Simulation summary

CoAl5 (I4/mcm) by SevenNet-l3i5 (machine-learned potential) => C$_{44}$ 33.73 GPa, ν$_{VRH}$ 0.340, polycrystalline longitudinal elastic wave velocity v$_{l}$ 6.370 km s⁻¹, isotropic aggregate V$_{S}$ 3.135 km s⁻¹, θ$_{D}$ from elastic constants 419.8 K
RbNaB$_{2}$F$_{8}$ (R-3m, rhombohedral) by DFT-r2SCAN => energy offset between the first and second valence bands 0.00 eV
C4H6N8S2 (P21/c), N vacancy, site 4e at 0.07 0.72 0.49 by r2SCAN+rVV10 with HSE06 band edges (remark: further charges may be stable) => number of unpaired spins in charge state 0 1
PdAgCl$_{4}$ (P-1, triclinic) by DFT-HSE06 => size of the largest magnetic moment inside any silver atomic sphere 0.39 Bohr magnetons, size of the largest magnetic moment inside any chlorine atomic sphere 0.12 Bohr magnetons
AlCuZr (Imm2, orthorhombic) by DFT-r2SCAN => density of states at the Fermi level 0.57 per eV per atom
HgMgS$_{2}$(100) surface (Pna2$_{1}$, orthorhombic), 3.5-Å-thick slab by TASK => calculated lowest direct band-gap energy E$_{dir}$ 3.237 eV
scheelite-type MoEuO$_{4}$ by DFT-r2SCAN => net spin moment 1.17 μB/atom
Au$_{2}$Pd$_{8}$Se (Imm2, orthorhombic) by DFT-r2SCAN => formation energy per atom -0.08 eV/atom
Zr$_{3}$GeSi (Cmmm, orthorhombic) by DFT-r2SCAN => crystallographic density D$_{x}$ 6.51 g/cc, E$_{compound}$ − E$_{competing}$ phases 1 meV atom⁻¹, E$_{coh}$ 6.03 eV/atom, N(E$_{F}$) 0.77 per eV per atom
ZnPdCu2 (P4/mmm) by DFT-HSE06 => density of states within about 0.4 eV of the Fermi energy 0.202 states/eV per atom, maximum phonon frequency at Γ (simulation cell) 231.1 1/cm
Te2SO7 (Pmn21), holes by HSE06+SOC => S (600 K, doping 1e+18 cm⁻³) 703 uV/K, S (600 K, doping 1e+19 cm⁻³) 505 uV/K, S (600 K, doping 1e+20 cm⁻³) 310 uV/K, S (600 K, doping 1e+21 cm⁻³) 135 uV/K
PtAgAu (C2/m) by DFT-r2SCAN => ⟨q$_{Bader}$⟩(Pt) -0.20 e, ⟨q$_{Bader}$⟩(Ag) 0.28 e, ⟨q$_{Bader}$⟩(Au) -0.08 e
Cu$_{2}$Sc$_{2}$Y (Cmcm, orthorhombic) by DFT-r2SCAN => cell volume per atom 20.0 Å³ per atom
layered hexagonal MoMgN$_{2}$ by DFT-r2SCAN => 11 component of the elastic stiffness tensor in Voigt notation 573 GPa, 12 component of the elastic stiffness tensor in Voigt notation 167 GPa, 13 component of the elastic stiffness tensor in Voigt notation 87.4 GPa, 33 component of the elastic stiffness tensor in Voigt notation 554 GPa, 44 component of the elastic stiffness tensor in Voigt notation 181 GPa
PaCo$_{2}$K$_{3}$O$_{6}$ (C2/m, monoclinic) by r2SCAN+U => spontaneous magnetization 0.41 T
RhNi2Pt2 (C2/m) by PBEsol+DMFT => largest local d moment surviving at long times in the paramagnet 0.301 Bohr magnetons, max. d-shell μ$_{inst}$ 1.269 Bohr magnetons, mass enhancement factor 1.546
Fe$_{2}$LiGe (Pmmn, orthorhombic) by DFT-r2SCAN => K$_{0}$ 92 GPa
Ce$_{2}$TeS$_{2}$ (P-3m1, trigonal) by r2SCAN+rVV10 shifted to the HSE06 gap => calculated offset of the absorption onset above the band gap 0.46 eV, energy at which direct absorption first reaches 10 per micrometre 2.72 eV, α$_{dir}$(589 nm) 0.00 per μm, ideal PCE at 0.5 μm absorber thickness (direct transitions only) 6.9 %
NaAl$_{2}$O$_{6}$P (C2/c, monoclinic) by DFT-r2SCAN => number of electrons in occupied 3p states per Al atom 0.7, occupied Al 3p band centre relative to the VBM -4.18 eV, number of electrons in occupied 3p states per P atom 1.1, occupied P 3p band centre relative to the VBM -5.94 eV, number of electrons in occupied 2p states per O atom 5.1, occupied O 2p band centre relative to the VBM -2.99 eV
RhPt$_{2}$CeB (P4/mmm, tetragonal) by v2-sregTM (remark: doubtful: the average over energy may be far from the value at the Fermi level itself, and can even change the other way) => density of states within about 0.4 eV of the Fermi energy 1.218 states/eV per atom
hexagonal Y$_{5}$Si$_{3}$(10-10) with an orthorhombic BaPd(010) overlayer by r2SCAN+rVV10 => work of interfacial separation 1.36 J m⁻², d$_{min}$ (film–substrate) 2.85 Å, ΔΦ (BaPd relative to Y$_{5}$Si$_{3}$) -0.87 eV
AlPd$_{12}$Sc$_{3}$ (P4/mmm, tetragonal) by DFT-r2SCAN => Drude plasma frequency 3.90 eV, √⟨v_F²⟩ 3.69 ×10⁵ m/s, ρ·λ 14.1 ×10⁻¹⁶ Ω m², minimum unscreened plasma frequency 3.25 eV, ω$_{p}$,max 4.19 eV, resistivity scaling figure of merit ρλ for the best axis 12.4 ×10⁻¹⁶ Ω m²
Rh$_{4}$TaMg$_{3}$ (R-3m, rhombohedral) by DFT-r2SCAN => principal EFG component V$_{zz}$ at the Ta site -0.52 ×10²¹ V/m², η of the EFG at Ta 0.00, Ta NQCC (absolute value) 39.6 MHz, max. NQR freq. (Ta) 8.50 MHz
amorphous Zn53Si28W19 oxide by r2SCAN with HSE06's shift (remark: a learned potential made the glass) => calculated E$_{g}$ (Tauc) 4.391 eV, n(633 nm) 1.792